Calculated properties

Compound & Symmetry & Method & Result \\
\hline
Y$_2$PtAl$_6$ & P$\bar{3}$m1, no. 164 & r²SCAN & intraband plasma frequency 4.04 eV; rms Fermi velocity ⟨v_F²⟩^(1/2) 5.37 ×10⁵ m/s; ρ$_0$ × λ 17.1 ×10⁻¹⁶ Ω m²; lowest free-carrier plasma energy 3.94 eV; plasma frequency along the direction where it is highest 4.09 eV; resistivity scaling figure of merit ρλ for the best axis 16.8 ×10⁻¹⁶ Ω m² \\
Ti$_2$RhPt$_5$ & Pbam, no. 55 & r²SCAN & intraband plasma frequency 3.30 eV; rms Fermi velocity ⟨v_F²⟩^(1/2) 3.63 ×10⁵ m/s; ρ$_0$ × λ 19.2 ×10⁻¹⁶ Ω m²; lowest free-carrier plasma energy 3.22 eV; plasma frequency along the direction where it is highest 3.40 eV; resistivity scaling figure of merit ρλ for the best axis 17.6 ×10⁻¹⁶ Ω m² \\
Ni$_2$FeTe$_3$ & P2$_1$/m, no. 11 & r2SCAN+rVV10 & intraband plasma frequency 2.61 eV; rms Fermi velocity ⟨v_F²⟩^(1/2) 3.19 ×10⁵ m/s; ρ$_0$ × λ 24.8 ×10⁻¹⁶ Ω m²; lowest free-carrier plasma energy 1.74 eV; plasma frequency along the direction where it is highest 3.48 eV; resistivity scaling figure of merit ρλ for the best axis 14.9 ×10⁻¹⁶ Ω m² \\
V5Mn4Rh & P4/mmm & r²SCAN & intraband plasma frequency 3.91 eV; rms Fermi velocity ⟨v_F²⟩^(1/2) 3.67 ×10⁵ m/s; ρ$_0$ × λ 14.1 ×10⁻¹⁶ Ω m²; lowest free-carrier plasma energy 3.78 eV; plasma frequency along the direction where it is highest 4.16 eV; resistivity scaling figure of merit ρλ for the best axis 13.9 ×10⁻¹⁶ Ω m² \\
MgHfPt4Si2 & Amm2 & r²SCAN & intraband plasma frequency 3.61 eV; rms Fermi velocity ⟨v_F²⟩^(1/2) 6.11 ×10⁵ m/s; ρ$_0$ × λ 24.6 ×10⁻¹⁶ Ω m²; lowest free-carrier plasma energy 2.61 eV; plasma frequency along the direction where it is highest 5.03 eV; resistivity scaling figure of merit ρλ for the best axis 13.1 ×10⁻¹⁶ Ω m² \\
Ca$_2$RhB$_{10}$ & Pbam, no. 55 & r²SCAN & intraband plasma frequency 3.10 eV; rms Fermi velocity ⟨v_F²⟩^(1/2) 4.59 ×10⁵ m/s; ρ$_0$ × λ 26.1 ×10⁻¹⁶ Ω m²; lowest free-carrier plasma energy 2.29 eV; plasma frequency along the direction where it is highest 3.97 eV; resistivity scaling figure of merit ρλ for the best axis 17.7 ×10⁻¹⁶ Ω m² \\
CaPt$_2$GaAl & I$\bar{4}$m2, no. 119 & r²SCAN & intraband plasma frequency 5.97 eV; rms Fermi velocity ⟨v_F²⟩^(1/2) 8.06 ×10⁵ m/s; ρ$_0$ × λ 11.5 ×10⁻¹⁶ Ω m²; lowest free-carrier plasma energy 4.59 eV; plasma frequency along the direction where it is highest 6.55 eV; resistivity scaling figure of merit ρλ for the best axis 9.33 ×10⁻¹⁶ Ω m² \\
FeNi$_2$Al$_3$ & P4/mmm, no. 123 & r²SCAN & intraband plasma frequency 4.57 eV; rms Fermi velocity ⟨v_F²⟩^(1/2) 5.07 ×10⁵ m/s; ρ$_0$ × λ 12.2 ×10⁻¹⁶ Ω m²; lowest free-carrier plasma energy 3.13 eV; plasma frequency along the direction where it is highest 5.14 eV; resistivity scaling figure of merit ρλ for the best axis 9.64 ×10⁻¹⁶ Ω m² \\
Y3Zn2Ga & P4/mmm & r²SCAN & intraband plasma frequency 3.72 eV; rms Fermi velocity ⟨v_F²⟩^(1/2) 3.92 ×10⁵ m/s; ρ$_0$ × λ 16.1 ×10⁻¹⁶ Ω m²; lowest free-carrier plasma energy 3.51 eV; plasma frequency along the direction where it is highest 3.82 eV; resistivity scaling figure of merit ρλ for the best axis 14.8 ×10⁻¹⁶ Ω m² \\
Ca$_3$Au$_4$Zn$_2$ & C2/m, no. 12 & r²SCAN & intraband plasma frequency 4.87 eV; rms Fermi velocity ⟨v_F²⟩^(1/2) 6.51 ×10⁵ m/s; ρ$_0$ × λ 14.7 ×10⁻¹⁶ Ω m²; lowest free-carrier plasma energy 3.92 eV; plasma frequency along the direction where it is highest 5.69 eV; resistivity scaling figure of merit ρλ for the best axis 11.1 ×10⁻¹⁶ Ω m² \\
La6BiAs2Te3 & C2/m & r2SCAN+rVV10 & intraband plasma frequency 2.73 eV; rms Fermi velocity ⟨v_F²⟩^(1/2) 4.69 ×10⁵ m/s; ρ$_0$ × λ 33.1 ×10⁻¹⁶ Ω m²; lowest free-carrier plasma energy 2.35 eV; plasma frequency along the direction where it is highest 2.94 eV; resistivity scaling figure of merit ρλ for the best axis 29.0 ×10⁻¹⁶ Ω m² \\
TaMn & Pm$\bar{3}$m, no. 221 & r²SCAN & intraband plasma frequency 4.57 eV; rms Fermi velocity ⟨v_F²⟩^(1/2) 7.28 ×10⁵ m/s; ρ$_0$ × λ 17.1 ×10⁻¹⁶ Ω m² \\
Ca$_2$GeN$_2$ & P4$_2$/mbc, no. 135 & r²SCAN & intraband plasma frequency 0.77 eV; rms Fermi velocity ⟨v_F²⟩^(1/2) 2.55 ×10⁵ m/s; ρ$_0$ × λ 239 ×10⁻¹⁶ Ω m²; lowest free-carrier plasma energy 0.27 eV; plasma frequency along the direction where it is highest 1.28 eV; resistivity scaling figure of merit ρλ for the best axis 92.0 ×10⁻¹⁶ Ω m² \\
La$_2$Au$_3$Zn$_4$Sn & P$\bar{4}$m2, no. 115 & r²SCAN & intraband plasma frequency 4.37 eV; rms Fermi velocity ⟨v_F²⟩^(1/2) 4.98 ×10⁵ m/s; ρ$_0$ × λ 13.7 ×10⁻¹⁶ Ω m²; lowest free-carrier plasma energy 2.73 eV; plasma frequency along the direction where it is highest 5.00 eV; resistivity scaling figure of merit ρλ for the best axis 10.3 ×10⁻¹⁶ Ω m² \\
LaPdAg & Pmma, no. 51 & r²SCAN & intraband plasma frequency 3.93 eV; rms Fermi velocity ⟨v_F²⟩^(1/2) 4.87 ×10⁵ m/s; ρ$_0$ × λ 16.5 ×10⁻¹⁶ Ω m²; lowest free-carrier plasma energy 3.30 eV; plasma frequency along the direction where it is highest 4.43 eV; resistivity scaling figure of merit ρλ for the best axis 13.2 ×10⁻¹⁶ Ω m² \\
Sc$_2$Ir$_5$SiB$_2$ & P4/mbm, no. 127 & r²SCAN & intraband plasma frequency 3.26 eV; rms Fermi velocity ⟨v_F²⟩^(1/2) 4.72 ×10⁵ m/s; ρ$_0$ × λ 22.9 ×10⁻¹⁶ Ω m²; lowest free-carrier plasma energy 1.91 eV; plasma frequency along the direction where it is highest 4.96 eV; resistivity scaling figure of merit ρλ for the best axis 9.84 ×10⁻¹⁶ Ω m² \\